Computed values

We ran r2SCAN with HSE06's opening on amorphous SiO$_{2}$/largely crystalline HfO$_{2}$ with an oxide layer whose cations are 50% Be and 50% V (remark: a learned potential made the glass) and found that its calculated slab band gap is 3.040 eV.